Crystal & Symmetry & Functional & Unit-cell volume [Å³] & Number of formula units Z & Volume per atom [Å³] \\
\hline
AlCo$_{2}$Ti & P4/mmm, #123 & DFT (PBEsol) & 47.70 & 1 & 11.93 \\